{"formula": "Cr₆YGe₆", "sg": "P6/mmm", "xc": "PET-OMAD-S (machine-learned potential)", "volume of the conventional unit cell [Å³]": 180.8, "number of atoms in the cell": 13}
{"formula": "Ta₄AgLu₁₁O₂₈", "sg": "C2", "xc": "r2SCANh", "unit cell volume (88 atoms) [Å³]": 1118, "volume per atom [Å³]": 12.71}
{"formula": "AlGa₃Sb₄", "sg": "R3m", "xc": "PET-OMAD-S (machine-learned potential)", "unit cell volume (hexagonal axes) [Å³]": 687.9, "number of formula units Z": 3}
{"formula": "CuAl₂", "sg": "P4/mmm", "xc": "DFT (PBE)", "unit cell volume [Å³]": 49.19, "number of atoms in the cell": 3, "volume per atom [Å³]": 16.40}